Calculated properties

- Ta6FeSb2 [P-62m]: HSE06 hybrid DFT stiffness matrix element C33 274.7 GPa, stiffness matrix element C44 75.36 GPa, ν_VRH 0.327, v_L (polycrystal) 4.628 km/s, v_t (polycrystal) 2.346 km/s, Debye temperature Θ_D from the average sound velocity 299.9 K
- LaHAt2 [R3m]: HSE06+D3 stiffness matrix element C33 18.14 GPa, stiffness matrix element C44 3.60 GPa, ν_VRH 0.243
- antifluorite diberyllium boride [Fm-3m]: vdW-DF-cx stiffness matrix element C33 257 GPa, stiffness matrix element C44 135 GPa, stiffness matrix element C66 135 GPa
- Al4NiPtRu2 [P4mm], on the lattice of Ru2CoNiAl4: r2SCAN meta-GGA stiffness matrix element C33 417.4 GPa, stiffness matrix element C44 134.5 GPa, ν_VRH 0.296, v_L (polycrystal) 6.683 km/s, v_t (polycrystal) 3.599 km/s, Debye temperature Θ_D from the average sound velocity 516.0 K
- PtIr8 [I4/mmm]: r2SCAN meta-GGA stiffness matrix element C33 604.5 GPa, stiffness matrix element C44 247.7 GPa, ν_VRH 0.252, v_L (polycrystal) 5.402 km/s, v_t (polycrystal) 3.110 km/s, Debye temperature Θ_D from the average sound velocity 423.3 K
- zinc-blende beryllium telluride: BEEF-vdW stiffness matrix element C33 97.2 GPa, stiffness matrix element C44 48.6 GPa, stiffness matrix element C66 48.6 GPa
- ZnPtRhTa [I-4m2]: HSE06 hybrid DFT stiffness matrix element C33 399.5 GPa, stiffness matrix element C44 106.7 GPa, ν_VRH 0.329
- diaspore (aluminum oxyhydroxide) [Pnma]: PBE+D3 stiffness matrix element C33 266 GPa, stiffness matrix element C44 93.3 GPa, stiffness matrix element C66 125 GPa